{"formula": "La5Si3", "sg": "I4/mcm", "xc": "PBEsol", "cell volume V (Z = 4) [Å³]": 850.9, "volume per atom [Å³]": 26.59}
{"formula": "HfN", "sg": "P63/mmc", "xc": "r²SCAN", "cell volume [Å³]": 93.04, "number of formula units Z": 4}
{"formula": "trigonal WMoSSe₃", "sg": "P3m1, No. 156", "xc": "PBE+D3(BJ)", "cell volume V [Å³]": 114.9, "number of formula units Z": 1}
{"formula": "C14H4S12", "sg": "P-1", "xc": "rVV10", "conventional cell volume (Z = 1) [Å³]": 454.7}
{"formula": "TaSe2S", "sg": "P21/m", "xc": "r²SCAN", "conventional cell volume [Å³]": 167.4, "number of atoms in the cell": 8}
{"formula": "rhombohedral Pb₃GeO₈", "sg": "R3̄, No. 148", "xc": "MACE-MPA-0 (machine-learned potential)", "unit cell volume (hexagonal axes) [Å³]": 442.8, "number of atoms in the cell": 36}
{"formula": "monoclinic W₄S₃Se₂Te₃", "sg": "Pm, No. 6", "xc": "rev-vdW-DF2", "cell volume V [Å³]": 274.0, "number of formula units Z": 1, "volume per atom [Å³]": 22.83}
{"formula": "rhombohedral SnBiSbS₄", "sg": "R3m, No. 160", "xc": "rVV10", "cell volume V (hexagonal axes) [Å³]": 543.6, "number of formula units Z": 3}
{"formula": "trigonal LiCrVF₆", "sg": "P3̄1c, No. 163", "xc": "PBE", "volume of the unit cell [Å³]": 200.9, "number of formula units Z": 2, "volume per atom [Å³]": 11.16}
{"formula": "tetragonal FeCoSi₄", "sg": "I422, No. 97", "xc": "r²SCAN", "unit cell volume (12 atoms) [Å³]": 142.9}
{"formula": "cubic CsPbF3", "sg": "Pm-3m", "xc": "PBEsol", "cell volume V (Z = 1) [Å³]": 109.7}
{"formula": "NaCl-type tin(II) sulfide", "xc": "r²SCAN", "conventional cell volume (Z = 4) [Å³]": 195.5}
{"formula": "monoclinic InAlN₂", "sg": "Cm, No. 8", "xc": "PBEsol", "cell volume [Å³]": 306.6, "number of formula units Z": 6, "volume per atom [Å³]": 12.77}
{"formula": "monoclinic Ca₂GaSnN₃", "sg": "P2₁/m, No. 11", "xc": "HSE06", "volume of the unit cell (14 atoms) [Å³]": 214.5}
{"formula": "orthorhombic zirconium titanate", "sg": "Pmn2₁, No. 31", "xc": "HSE06", "cell volume V (12 atoms) [Å³]": 154.4, "volume per atom [Å³]": 12.86}
{"formula": "half-Heusler YNiSb", "xc": "PBEsol", "unit-cell volume [Å³]": 246.5, "number of formula units Z": 4}
{"formula": "monoclinic K₄LiCuAsSb", "sg": "Cm, No. 8", "xc": "HSE06", "cell volume V [Å³]": 508.5, "number of atoms in the cell": 16, "volume per atom [Å³]": 31.78}
{"formula": "SrCu2Al9", "sg": "P6/mmm", "xc": "PET-OMat-S (machine-learned potential)", "unit cell volume (Z = 1) [Å³]": 221.7}
{"formula": "trigonal Sn₃SeTe₂", "sg": "P3̄m1, No. 164", "xc": "PBEsol", "volume of the unit cell [Å³]": 176.5, "number of atoms in the cell": 6}
{"formula": "In5AlN6", "sg": "P31m", "xc": "GFN1-xTB (tight binding)", "unit-cell volume [Å³]": 197.7, "number of formula units Z": 1, "volume per atom [Å³]": 16.48}
{"formula": "tetragonal chromium disulfide", "sg": "I4̄2d, No. 122", "xc": "rev-vdW-DF2", "unit cell volume [Å³]": 255.2, "number of atoms in the cell": 12}
{"formula": "rhombohedral Cd₂Zn₃S₂Se₃", "sg": "R3m, No. 160", "xc": "r2SCAN+rVV10", "cell volume (hexagonal axes) [Å³]": 702.2, "number of formula units Z": 3}
{"formula": "SrPbHf2O6", "sg": "Pmn21", "xc": "PBE", "unit cell volume (Z = 2) [Å³]": 282.4}
{"formula": "orthorhombic Hf₃NbC₄", "sg": "Cmmm, No. 65", "xc": "optB88-vdW", "volume of the unit cell (Z = 2) [Å³]": 192.7, "volume per atom [Å³]": 12.05}
{"formula": "hexagonal Hf₁₁Al₃B₁₆", "sg": "P6̄m2, No. 187", "xc": "r²SCAN", "conventional cell volume (Z = 1) [Å³]": 356.1}
{"formula": "rhombohedral Sc₄Co₂Cu", "sg": "R3̄m, No. 166", "xc": "r²SCAN", "conventional cell volume (hexagonal axes, Z = 3) [Å³]": 362.2}
{"formula": "monoclinic RuAlC", "sg": "P2₁/m, No. 11", "xc": "PBEsol", "unit cell volume (12 atoms) [Å³]": 144.7}
{"formula": "hexagonal NiCuAl₂", "sg": "P6̄m2, No. 187", "xc": "HSE06", "cell volume [Å³]": 51.84, "number of atoms in the cell": 4, "volume per atom [Å³]": 12.96}
{"formula": "trigonal HfWPtS₆", "sg": "P3m1, No. 156", "xc": "rVV10", "cell volume (Z = 1) [Å³]": 182.9, "volume per atom [Å³]": 20.32}
{"formula": "rhombohedral YAgOSe", "sg": "R3m, No. 160", "xc": "PBEsol", "unit cell volume (hexagonal axes, Z = 3) [Å³]": 217.3, "volume per atom [Å³]": 18.11}
{"formula": "orthorhombic CuSbS", "sg": "Pmn2₁, No. 31", "xc": "PBEsol", "volume of the conventional unit cell (6 atoms) [Å³]": 113.7}
{"formula": "tetragonal Sr₂RuZrO₆", "sg": "P4/mmm, No. 123", "xc": "r²SCAN", "volume of the conventional unit cell (Z = 1) [Å³]": 132.6, "volume per atom [Å³]": 13.26}